DFT results

formula & symmetry & case & theory & remark & result & experiment \\
\hline
Ca1 Li2 S4 Th1 & P2/m & - & DFT-r2SCAN & - & E above hull 44 meV atom⁻¹; cohesive energy 4.88 eV per atom; density 3.95 g/cc; SOC-corrected formation energy -2.006 eV per atom & - \\
hexagonal WSe₂(0001) grown on rhombohedral Al₂O₃(0001) & - & - & r²SCAN+rVV10 & - & work of separation W_sep 0.472 J m⁻²; minimum atom–atom distance between film and substrate 2.83 angstrom; potential step due to the interface dipole -0.379 eV & - \\
bilayer LuSe₃ & - & - & r²SCAN+rVV10 & this method failed a lab check: work of separation & ideal work of separation 0.385 J m⁻² & - \\
Au1 Pt5 & C2/m & - & DFT-r2SCAN & - & volume-normalized absorption cross section of a small nanosphere in water (400–700 nm) 13 μm²/μm³; volume-normalized absorption cross section of a small nanosphere in water (700–1350 nm) 2.1 μm²/μm³ & - \\
Er4YAl15 & R-3m & - & DFT-r2SCAN & - & ħω_p,a 3.9 eV; c-axis plasma frequency 4.3 eV & - \\
strontium boride (SrB₆) & Pm-3m & - & DFT-r2SCAN & - & mean force-constant self-term for Sr 81 N/m; mean force-constant self-term for B 357 N/m & - \\
Ra3 Sr1 Te4 & Cmmm & - & r²SCAN+rVV10 & - & m_e* 0.42 m_0 & - \\
Ag1 Ba2 F1 O2 & R-3m & - & DFT-r2SCAN & doubtful & hole effective mass m_h* harmonically averaged over directions 3.055 m_0 & - \\
B2 C1 Co2 Tm1 & I4/mmm & (112) facet, outermost layer B, subsurface TmCo₂C & DFT-r2SCAN & - & work function φ 4.08 eV & - \\
scheelite calcium wolframate & - & - & the RPA on formation and cohesion (on r²SCAN's orbitals) & - & E_f (RPA) -2.79 eV per atom; E_coh (RPA) 6.09 eV per atom & formation enthalpy = -1645.2 kJ/mol (single crystal, 298 K) \\
BaSn2IF5 & Pmma & electrons & r²SCAN with spin–orbit coupling & - & Seebeck coefficient at 300 K and a carrier concentration of 1e+18 cm⁻³ -418 μV K⁻¹; Seebeck coefficient at 300 K and a carrier concentration of 1e+19 cm⁻³ -226 μV K⁻¹; Seebeck coefficient at 300 K and a carrier concentration of 1e+20 cm⁻³ -82 μV K⁻¹; Seebeck coefficient at 300 K and a carrier concentration of 1e+21 cm⁻³ -60 μV K⁻¹ & - \\
ZnPdPt2O6 & Cmmm & - & r²SCAN with spin–orbit coupling & The undoped crystal's own electrons and holes change the coefficient by 10 μV/K or more up to 10¹⁹ per cm³ at 900 K, and the second set's often at heavier doping and lower temperature too. Those values hang on the gap, and on giving electrons and holes the same relaxation time. r2SCAN usually makes a gap too narrow. HSE06 gives these bands a gap of 2.18 eV & intrinsic electrical conductivity in the a direction divided by the relaxation time at 600 K 0.00022 ×10¹⁸ per Ω m s; intrinsic electrical conductivity in the a direction divided by the relaxation time at 900 K 0.0085 ×10¹⁸ per Ω m s; intrinsic σ/τ along b at 600 K 0.00034 ×10¹⁸ per Ω m s; intrinsic σ/τ along b at 900 K 0.015 ×10¹⁸ per Ω m s; undoped electrical conductivity over relaxation time along the c axis at 600 K 0.0024 ×10¹⁸ per Ω m s; undoped electrical conductivity over relaxation time along the c axis at 900 K 0.10 ×10¹⁸ per Ω m s & - \\
ilmenite-type CaSnO₃(01-12) grown on orthorhombic SrSnO₃(010) & - & - & r²SCAN+rVV10 & - & work of separation W_sep 2.67 J m⁻²; minimum atom–atom distance between film and substrate 2.04 angstrom; potential step due to the interface dipole -0.703 eV & - \\
1T-SnSeS & - & 300 K & r²SCAN+rVV10 & - & heat-carrier mean free path (median) 55 nm; median speed of heat-carrying phonons 2.7 km/s; median relaxation time τ of the heat carriers 18 ps & - \\
La3 O1 Y1 & Pm-3m & - & r²SCAN+rVV10 & - & computed band gap E_g 0.00 eV & - \\
1L-MoS₂ covered by amorphous La₀.₅Ti₀.₅O₁.₀₇N₀.₄₆ & - & - & r²SCAN with hybrid band edges & a learned potential made the glass; this method failed its lab check & conduction band offset (insulator relative to the semiconductor) 2.257 eV; valence band offset (hole barrier) -0.528 eV & - \\
Ba2 Pt1 Si3 & Pmm2 & - & DFT-r2SCAN & - & mean atomic volume 25.6 Å³/atom & - \\
Ce3 Ge1 Rb3 S8 & R-3m & - & r²SCAN+rVV10 & - & electric field gradient V_zz at Rb -5.63 ×10²¹ V/m²; η of the EFG at Rb 0.46; magnitude of the Rb quadrupole coupling constant 18.2 MHz; highest NQR transition frequency for Rb 9.40 MHz; electric field gradient V_zz at Ge -1.31 ×10²¹ V/m²; η of the EFG at Ge 0.00 & - \\
Ir2 Ni1 Y2 & Immm & - & DFT-r2SCAN & - & N(E_F) with SOC 0.52 per eV per atom; cohesive energy with SOC 5.81 eV per atom & - \\
Au1 Co1 Se2 & P2₁/m & - & DFT-r2SCAN & - & volume-normalized absorption cross section of a small nanosphere in water (400–700 nm) 12 μm²/μm³; volume-normalized absorption cross section of a small nanosphere in water (700–1350 nm) 1.8 μm²/μm³ & - \\
Al4 Ni5 Si1 & P4/mmm & - & DFT-PBEsol & - & lowest Γ-point phonon frequency excluding acoustic modes (imaginary reported as negative) 93.47 cm⁻¹ & - \\
Cu2 Pt1 Sc8 & C2/m & - & DFT-r2SCAN & - & N(E_F) with SOC 0.51 per eV per atom; cohesive energy with SOC 4.47 eV per atom & - \\
Cd1 F9 Rb3 Zn2 & P-3m1 & - & DFT-HSE06 & - & computed band gap E_g 5.88 eV & - \\
β-tungsten diphosphide & - & shear strain of +6.75% between the [010] and [100] directions & DFT-PBEsol & - & EPC constant λ 0.221; mean free path of electrons at 300 K 14.77 nm & - \\
Ca5Bi3 & P63/mcm & - & r²SCAN+rVV10 & - & formation enthalpy -1.04 eV per atom & - \\
wurtzite indium monoantimonide & - & uniaxial [0001] strain of +1.5%, laterally clamped & PBE0 & - & computed band gap E_g 0.83 eV & unstrained InSb (sphalerite, F-43m): band gap = 0.17 eV (300 K, direct) \\
4H-barium manganese trioxide & - & 300 K & r²SCAN+U & - & size of cubic forces relative to harmonic forces in per cent for classical thermal motion 15; four-phonon percentage of the total scattering rate of heat-carrying phonons 5; percentage of κ_lat carried by phonon coherences 6 & - \\
Ag4 F3 O1 & C2/m & - & DFT-r2SCAN & - & N(E_F) 0.33 per eV per atom & - \\
Au3Ta on amorphous Al2O3 & - & - & r²SCAN with HSE06 band edges & a learned potential made the glass; doubtful & hole injection barrier 3.85 eV & - \\
Cu1 La1 O3 & R-3c & Hf on the Cu site (HfCu), site fraction 1/8 & DFT-r2SCAN & doubtful & substitutional energy -8.25 eV & - \\
gallium monophosphide (GaP) & - & geometry: r2SCAN & G0W0@HSE06 & - & computed band gap E_g 2.55 eV & band gap = 2.3 eV (zincblende, 300 K) \\
CdCrPa2O8 & I-4 & - & DFT-HSE06 & - & computed band gap E_g 3.39 eV & - \\